Simulation summary

orthorhombic ordered RbCl₀.₆Br₀.₄ [Immm]
functional: GGA-PBEsol
volume of the unit cell: 741.1 Å³
number of atoms in the cell: 20
volume per atom: 37.06 Å³

rhombohedral La₄Ti₃O₁₂ [R-3]
functional: GGA-PBEsol
cell volume V (hexagonal axes, Z = 3): 687.4 Å³

Cs2CuNbSe4 [Fddd]
functional: r²SCAN
unit cell volume: 2204 Å³
number of formula units Z: 8

trigonal AgBiHgI₆ [P312]
functional: r²SCAN+rVV10
unit cell volume (9 atoms): 334.5 Å³

Ta6Mn16Si7 [R-3m]
functional: GGA-PBE
unit cell volume (hexagonal axes): 1097 Å³
number of formula units Z: 3
volume per atom: 12.61 Å³

orthorhombic Y₂CdGa₃Ge [Cmmm]
functional: r²SCAN
volume of the unit cell: 576.0 Å³
number of atoms in the cell: 28

CoSi [Fm-3m]
functional: GGA-PBE
unit-cell volume (Z = 4): 101.0 Å³

monoclinic W₂NiP₃ [C2/m]
functional: r²SCAN
volume of the unit cell: 336.0 Å³
number of formula units Z: 4

AgZn2Ga [P4/mmm]
functional: MACE-MPA-0 (machine-learned potential)
volume of the conventional unit cell (4 atoms): 65.77 Å³
volume per atom: 16.44 Å³

Pb2ZrTiO6 [Fm-3m]
functional: r²SCAN
unit cell volume: 528.6 Å³
number of atoms in the cell: 40
volume per atom: 13.22 Å³

orthorhombic Sr₂VO₄Cl [Pbcm]
functional: r²SCAN
conventional cell volume (Z = 4): 565.4 Å³
volume per atom: 17.67 Å³

hexagonal titanium monocarbide (TiC) [P6₃mc]
functional: GGA-PBEsol
cell volume (Z = 6): 130.4 Å³
volume per atom: 10.87 Å³

wolframite indium tantalate
functional: MACE-MPA-0 (machine-learned potential)
unit cell volume (Z = 2): 150.5 Å³

trigonal MgBe₂P₂ [P-3m1]
functional: optB88-vdW
volume of the unit cell: 71.76 Å³
number of formula units Z: 1
volume per atom: 14.35 Å³

orthorhombic EuYAuTe₃ [Cmcm]
functional: r²SCAN+rVV10
unit cell volume (24 atoms): 706.3 Å³

tetragonal InGa₂AlP₄ [I-42m]
functional: OFR2
unit-cell volume (16 atoms): 341.4 Å³
volume per atom: 21.34 Å³